DFT results

| crystal | symmetry | case | functional | remark | result |
|---|---|---|---|---|---|
| Th$_{2}$NAsO | P3m1 | (0001) biaxial strain, ε = +0.5% | r2SCAN+D3(BJ)-ATM | without LO-TO splitting | top zone-centre optical mode 494 cm^-1 |
| BaMgOPo | P6$_{3}$mc | (0001) biaxial strain, ε = +3% | DFT-PBEsol | - | calculated minimum direct band gap 1.842 eV |
| Na2Zn3(SeO3)4·2H2O | C2/c | - | r2SCAN+rVV10 | - | mean Bader charge on sodium atoms 0.90 e; mean Bader charge on zinc atoms 1.39 e; mean Bader charge on hydrogen atoms 0.62 e; mean Bader charge on selenium atoms 2.04 e; mean Bader charge on oxygen atoms -1.18 e |
| BaCaSn$_{2}$Sb$_{4}$ | P4/mcc | - | DFT-r2SCAN | - | calculated E$_{g}$ 0.00 eV |